DFT results

r2SCAN meta-GGA run on LaGe3 in Cmcm finished: unit cell volume (16 atoms) = 371.7 Å³
r2SCAN meta-GGA run on SrMg2P2 in P-3m1 finished: unit cell volume = 116.1 Å³, number of atoms in the cell = 5, volume per atom = 23.22 Å³
r2SCAN meta-GGA run on Ba2LaZr3AsO8 in P4/nmm finished: unit cell volume = 492.0 Å³, number of atoms in the cell = 30, volume per atom = 16.40 Å³
OFR2 run on TaMo in Fd-3m finished: unit cell volume (Z = 8) = 263.3 Å³, volume per atom = 16.46 Å³
PET-OMAD-S (machine-learned potential) run on Cu2SnSiAs4 in I-42m finished: cell volume V = 347.7 Å³, number of formula units Z = 2
DFT (PBEsol) run on LiGa3 in Pm-3m finished: conventional cell volume = 63.56 Å³, number of formula units Z = 1
DFT (PBEsol) run on BaScGe2 in Cmcm finished: volume of the conventional unit cell (Z = 4) = 422.7 Å³
DFT (PBEsol) run on LiVCoAl in F-43m finished: conventional cell volume = 185.8 Å³, number of formula units Z = 4, volume per atom = 11.61 Å³
mBEEF run on antiperovskite Sc3InN in Pm-3m finished: cell volume (Z = 1) = 89.64 Å³
r2SCAN+rVV10 run on HgMo3Se6 in C2/m finished: unit cell volume = 902.0 Å³, number of atoms in the cell = 40, volume per atom = 22.55 Å³
PET-OMat-S (machine-learned potential) run on MgNi2In in P63/mmc finished: cell volume (8 atoms) = 123.4 Å³
r2SCAN+rVV10 run on GeF2 in P21/c finished: unit-cell volume (18 atoms) = 309.2 Å³, volume per atom = 17.18 Å³
r2SCAN meta-GGA run on C15 ZrMo2 in Fd-3m finished: volume of the conventional unit cell = 437.5 Å³, number of formula units Z = 8
optPBE-vdW run on rhombohedral NiLa2MnO6 finished: conventional cell volume (hexagonal axes, 30 atoms) = 355.7 Å³
AM05 run on orthorhombic Cr3C2 finished: cell volume V (20 atoms) = 169.2 Å³
r2SCAN meta-GGA run on ThIrAl in P-62m finished: unit cell volume (Z = 3) = 185.8 Å³
PET-OMATPES (a learned potential that was trained on r2SCAN), at its own relaxed structure and not DFT's run on L12 PdCu3 finished: conventional cell volume (4 atoms) = 49.56 Å³
r2SCAN meta-GGA run on TiNbO4 in Cmmm finished: unit-cell volume = 133.3 Å³, number of formula units Z = 2
PET-OMat-S (machine-learned potential) run on SrBa2NSb in P4/mmm finished: unit cell volume (5 atoms) = 162.3 Å³
r2SCAN meta-GGA run on Mn4CoNi3 in Im-3m finished: volume of the conventional unit cell (16 atoms) = 196.0 Å³
r2SCAN+rVV10 run on KNaThBr6 in P-31c finished: volume of the conventional unit cell (18 atoms) = 654.7 Å³, volume per atom = 36.37 Å³
DFT (PBE) run on HfSO5 in Pnma finished: conventional cell volume = 453.7 Å³, number of formula units Z = 4
r2SCAN+rVV10 run on TlAgHgSe3 in Cm finished: unit-cell volume = 345.8 Å³, number of formula units Z = 2, volume per atom = 28.82 Å³
Stillinger-Weber (force field) run on ZnCd4S2Se3 in R3m finished: conventional cell volume (hexagonal axes) = 761.9 Å³, number of atoms in the cell = 30